Simulation summary

Compound	Symmetry	Functional	Result
AgMnS2	P-1	r2SCAN with spin–orbit coupling	magnetocrystalline anisotropy constant 0.73 MJ/m³; MAE 0.34 meV per magnetic atom
orthorhombic ScMnKS3	Cmcm	r2SCAN with spin–orbit coupling	magnetocrystalline anisotropy constant 0.063 MJ/m³; MAE 0.055 meV per magnetic atom
V4InAl	P4/mmm	r2SCAN with spin–orbit coupling	magnetocrystalline anisotropy constant 0.18 MJ/m³; MAE 0.026 meV per magnetic atom
Mn2FeN2	I4/mmm	r2SCAN with spin–orbit coupling	magnetocrystalline anisotropy constant 1.66 MJ/m³; MAE 0.18 meV per magnetic atom
orthorhombic V3NbSe2S6	Pmm2	r2SCAN with spin–orbit coupling	magnetocrystalline anisotropy constant 0.013 MJ/m³; MAE 0.0061 meV per magnetic atom
Mg3VBr8	R-3m	r2SCAN with spin–orbit coupling	magnetocrystalline anisotropy constant 0.010 MJ/m³; MAE 0.020 meV per magnetic atom
monoclinic AuPd4Cr	C2/m	r2SCAN with spin–orbit coupling	magnetocrystalline anisotropy constant 1.29 MJ/m³; MAE 0.73 meV per magnetic atom
monoclinic Mn2CaCl6	C2/m	r2SCAN with spin–orbit coupling	magnetocrystalline anisotropy constant 0.055 MJ/m³; MAE 0.037 meV per magnetic atom; spin-only saturation magnetization μ₀M_s 0.53 T